Calculations on RhZn2In [I-4m2] with r2SCAN yield an absorption cross section per particle volume (C_abs/V) for a small sphere immersed in water, 400 to 700 nm of 12 μm²/μm³ and an absorption cross section per particle volume (C_abs/V) for a small sphere immersed in water, 700 to 1350 nm of 6.2 μm²/μm³.

Calculations on SnGaIn [I4mm] with r2SCAN yield an absorption cross section per particle volume (C_abs/V) for a small sphere immersed in water, 400 to 700 nm of 3.3 μm²/μm³ and an absorption cross section per particle volume (C_abs/V) for a small sphere immersed in water, 700 to 1350 nm of 0.98 μm²/μm³.

With r2SCAN+rVV10, we obtain for LaCa3Se4 [Cmmm] an absorption cross section per particle volume (C_abs/V) for a small sphere immersed in water, 400 to 700 nm of 2.5 μm²/μm³ and an absorption cross section per particle volume (C_abs/V) for a small sphere immersed in water, 700 to 1350 nm of 20 μm²/μm³.

With r2SCAN, we obtain for GaCuTi2 [P4/mmm] an absorption cross section per particle volume (C_abs/V) for a small sphere immersed in water, 400 to 700 nm of 17 μm²/μm³ and an absorption cross section per particle volume (C_abs/V) for a small sphere immersed in water, 700 to 1350 nm of 7.1 μm²/μm³.

With r2SCAN, we obtain for MoTiB2 [Amm2] an absorption cross section per particle volume (C_abs/V) for a small sphere immersed in water, 400 to 700 nm of 14 μm²/μm³ and an absorption cross section per particle volume (C_abs/V) for a small sphere immersed in water, 700 to 1350 nm of 3.7 μm²/μm³.

Calculations on PdGeTe [Pca2_1] with r2SCAN yield an absorption cross section per particle volume (C_abs/V) for a small sphere immersed in water, 400 to 700 nm of 9.7 μm²/μm³ and an absorption cross section per particle volume (C_abs/V) for a small sphere immersed in water, 700 to 1350 nm of 2.5 μm²/μm³.

Calculations on Al7Ta6 [R-3m] with r2SCAN yield an absorption cross section per particle volume (C_abs/V) for a small sphere immersed in water, 400 to 700 nm of 12 μm²/μm³ and an absorption cross section per particle volume (C_abs/V) for a small sphere immersed in water, 700 to 1350 nm of 5.1 μm²/μm³.

Calculations on CuTa5 [C2/m] with r2SCAN yield an absorption cross section per particle volume (C_abs/V) for a small sphere immersed in water, 400 to 700 nm of 14 μm²/μm³ and an absorption cross section per particle volume (C_abs/V) for a small sphere immersed in water, 700 to 1350 nm of 3.7 μm²/μm³.

With r2SCAN, we obtain for Au3Rh2Ca8 [Cmmm] an absorption cross section per particle volume (C_abs/V) for a small sphere immersed in water, 400 to 700 nm of 34 μm²/μm³ and an absorption cross section per particle volume (C_abs/V) for a small sphere immersed in water, 700 to 1350 nm of 5.4 μm²/μm³.

Calculations on ZnPd6Ba2P [R-3m] with r2SCAN yield an absorption cross section per particle volume (C_abs/V) for a small sphere immersed in water, 400 to 700 nm of 19 μm²/μm³ and an absorption cross section per particle volume (C_abs/V) for a small sphere immersed in water, 700 to 1350 nm of 4.5 μm²/μm³.

Calculations on TiZr2Te6 [C2/m] with r2SCAN+rVV10 yield an absorption cross section per particle volume (C_abs/V) for a small sphere immersed in water, 400 to 700 nm of 17 μm²/μm³ and an absorption cross section per particle volume (C_abs/V) for a small sphere immersed in water, 700 to 1350 nm of 5.4 μm²/μm³.

With r2SCAN, we obtain for Sr3LaAg4 [P4/mmm] an absorption cross section per particle volume (C_abs/V) for a small sphere immersed in water, 400 to 700 nm of 32 μm²/μm³ and an absorption cross section per particle volume (C_abs/V) for a small sphere immersed in water, 700 to 1350 nm of 11 μm²/μm³.